Calculated properties

Task: estimate the r2SCAN+U result for NaCdMoF<sub>6</sub> in No. 163.
Answer: volume of the conventional unit cell 251.1 Å³ and number of formula units Z 2

Task: estimate the r2SCAN result for barium oxide (BaO) in No. 129.
Answer: volume of the conventional unit cell 82.00 Å³, number of formula units Z 2 and volume per atom 20.50 Å³

Q: What does r2SCAN+rVV10 give for ScInHfS5 in I41md?
A: The volume of the conventional unit cell is 2949 Å³, the number of atoms in the cell is 128 and the volume per atom is 23.04 Å³.

Task: estimate the PBE result for B2 AlRu.
Answer: volume of the conventional unit cell (Z = 1) 27.18 Å³